crystal, theory, unit cell volume [Å³], number of formula units Z, volume per atom [Å³]
LiMgPdSn-type AlCoFeTi, PBE, 195.7, 4, 12.23